First-principles data

Task: estimate the DFT-r2SCAN result for orthorhombic YPaIr2Ge4 (Immm, orthorhombic).
Answer: mean atomic volume 18.9 Å^3/atom